Within GGA-PBEsol, RbKAu2SeS (space group Amm2) is found to have a volume of 29.5 Å³/atom.